{"formula": "MnFePtNi", "sg": "Pmmm, orthorhombic", "xc": "MACE-MPA-0 (machine-learned potential)", "unit cell volume (Z = 1) [Å³]": 52.45, "volume per atom [Å³]": 13.11}
{"formula": "CsI3", "sg": "R-3m", "xc": "r²SCAN", "unit cell volume (hexagonal axes) [Å³]": 584.8, "number of formula units Z": 3}
{"formula": "SnTaNbO6", "sg": "Cm, monoclinic", "xc": "SevenNet-l3i5 (machine-learned potential)", "unit cell volume (Z = 2) [Å³]": 269.8}
{"formula": "AcB3O6", "sg": "Ibam", "xc": "r²SCAN", "unit cell volume (Z = 4) [Å³]": 459.6, "volume per atom [Å³]": 11.49}
{"formula": "NbRh", "sg": "Cmmm, orthorhombic", "xc": "SOGGA", "unit cell volume (8 atoms) [Å³]": 122.1}
{"formula": "BaFeO4", "sg": "I41/a", "xc": "r²SCAN", "unit cell volume [Å³]": 370.8, "number of atoms in the cell": 24}
{"formula": "potassium bismuthate", "sg": "Pn-3, cubic", "xc": "r²SCAN", "unit cell volume [Å³]": 1012, "number of formula units Z": 12}
{"formula": "LaAgOTe", "sg": "P4/nmm", "xc": "r²SCAN", "unit cell volume (8 atoms) [Å³]": 179.2, "volume per atom [Å³]": 22.40}
{"formula": "LuIn2S4", "sg": "Imma, orthorhombic", "xc": "PET-MAD-S 1.6 (machine-learned potential)", "unit cell volume [Å³]": 689.6, "number of atoms in the cell": 28}
{"formula": "Rb2Sb2Al2O7", "sg": "P-3m1", "xc": "GGA-PBE", "unit cell volume (Z = 1) [Å³]": 246.7}
{"formula": "EuCu16Cd7Sn8Te24S8", "sg": "Cm, monoclinic", "xc": "r2SCAN+rVV10", "unit cell volume (128 atoms) [Å³]": 3519, "volume per atom [Å³]": 27.49}
{"formula": "Fe6PtCu", "sg": "P4/mmm", "xc": "GGA-PBEsol", "unit cell volume [Å³]": 93.88, "number of atoms in the cell": 8}
{"formula": "chromous iodide", "sg": "Pbcn, orthorhombic", "xc": "r2SCAN+rVV10", "unit cell volume [Å³]": 374.0, "number of formula units Z": 4}
{"formula": "Cu4InGaAl2S8", "sg": "Amm2, orthorhombic", "xc": "r²SCAN", "unit cell volume [Å³]": 609.4, "number of atoms in the cell": 32}
{"formula": "BaAgPS4", "sg": "I-4", "xc": "r2SCAN+rVV10", "unit cell volume [Å³]": 393.1, "number of formula units Z": 2}
{"formula": "Mg4Pt15In", "sg": "P4/mmm, tetragonal", "xc": "r²SCAN", "unit cell volume (20 atoms) [Å³]": 307.2}
{"formula": "Hf2CoAl3", "sg": "P63/mmc, hexagonal", "xc": "r²SCAN", "unit cell volume (12 atoms) [Å³]": 193.3}
{"formula": "MgHg3S4", "sg": "Pm", "xc": "PET-OMat-S (machine-learned potential)", "unit cell volume [Å³]": 207.7, "number of formula units Z": 1}
{"formula": "inverse spinel nickel gallium oxide", "sg": "Imma, orthorhombic", "xc": "r2SCAN+U", "unit cell volume [Å³]": 282.5, "number of atoms in the cell": 28, "volume per atom [Å³]": 10.09}
{"formula": "CsCl-type VFe", "xc": "GGA-PBEsol", "unit cell volume (2 atoms) [Å³]": 22.86, "volume per atom [Å³]": 11.43}
{"formula": "SrScCuSSe2", "sg": "Cmcm, orthorhombic", "xc": "GGA-PBEsol", "unit cell volume [Å³]": 499.8, "number of formula units Z": 4, "volume per atom [Å³]": 20.82}
{"formula": "tellurium", "sg": "C2/m, monoclinic", "xc": "DFT-LDA", "remark": "doubtful: it relaxed to a cell whose proportions differ from the given one's by over 8%", "unit cell volume (6 atoms) [Å³]": 188.6}
{"formula": "Re2S2SeTe", "sg": "P3m1, trigonal", "xc": "rVV10", "unit cell volume [Å³]": 121.4, "number of formula units Z": 1, "volume per atom [Å³]": 20.23}
{"formula": "BaPa2Ir3", "sg": "Cmcm, orthorhombic", "xc": "r²SCAN", "unit cell volume [Å³]": 626.4, "number of atoms in the cell": 24, "volume per atom [Å³]": 26.10}